First-principles data

Task: estimate the AM05+U result for CrLi2O4Sr (space group I-42m, #121).
Answer: cell volume V 189.7 Å³ and number of atoms in the cell 16

Task: estimate the PBE result for TaRuN2 (space group P-6).
Answer: cell volume V 133.5 Å³ and number of atoms in the cell 12